Calculated properties

At the vdW-DF2 level, Mn3B4 (space group Immm) shows a volume of the conventional unit cell of 116.3 Å³ and a number of atoms in the cell of 14.
According to r²SCAN, Cu2TiO5 (space group C2) has a unit cell volume (Z = 12) of 1035 Å³.
According to HSE, Pt₇Se₁₂Sn₃ (space group #156) has a volume of the unit cell of 541.9 Å³ and a number of atoms in the cell of 22.
According to r²SCAN, ordered InTe₀.₅Se₀.₅ (space group #123) has a unit cell volume of 104.6 Å³, a number of atoms in the cell of 4 and a volume per atom of 26.16 Å³.
According to GGA-PBE, Cs10Ni2O4Te3 (space group Pmmm) has a volume of the unit cell of 753.5 Å³ and a number of atoms in the cell of 19.
At the r²SCAN level, Mn4VN5 (space group P4/nmm) shows a unit cell volume (20 atoms) of 182.4 Å³.
According to DFT-LDA, SnSi11 (space group R3) has a unit cell volume (hexagonal axes) of 742.1 Å³ and a number of formula units Z of 3.
According to r²SCAN, GaInN2 (space group P3m1) has a unit cell volume of 54.05 Å³, a number of atoms in the cell of 4 and a volume per atom of 13.51 Å³.
According to HSE, ordered Na₁.₅Rb₀.₅AgBi (space group #6) has a unit-cell volume of 251.0 Å³, a number of atoms in the cell of 8 and a volume per atom of 31.37 Å³.
According to mBEEF, Cl₆PtRa (space group #166) has a volume of the conventional unit cell (hexagonal axes) of 675.6 Å³ and a number of atoms in the cell of 24.
At the GGA-PBE level, LiNbS₃ (space group #161) shows a cell volume (hexagonal axes, 30 atoms) of 590.0 Å³.
At the r²SCAN level, ordered Na₀.₅Li₀.₅TaO₃ (space group #137) shows a volume of the conventional unit cell of 440.0 Å³, a number of atoms in the cell of 40 and a volume per atom of 11.00 Å³.
At the PET-OMAD-S (machine-learned potential) level, Al₇CuMo₂Ta (space group #8) shows a cell volume V of 325.9 Å³ and a number of atoms in the cell of 22.
According to r2SCAN+D3(BJ), Al₂N₄SnZn (space group #82) has a volume of the unit cell of 187.1 Å³ and a number of formula units Z of 2.
At the HSE06+D3(BJ) level, Cl₄SeW (space group #2) shows a unit cell volume (12 atoms) of 306.5 Å³.
At the BEEF-vdW level, As₂CdHf (space group #166) shows a unit cell volume (hexagonal axes) of 270.7 Å³ and a number of atoms in the cell of 12.